DFT results

We ran HISS+SOC on an atomically thin sheet of monoclinic Tl<sub>2</sub>HfSe<sub>3</sub> (P2<sub>1</sub>/m, No. 11) (2-layer-thick film) and found that its theoretical lowest direct band-gap energy E<sub>dir</sub> is 1.437 eV.
When YRhS (F-43m) is calculated with SCAN+rVV10, the V/N is 19 Å³/atom.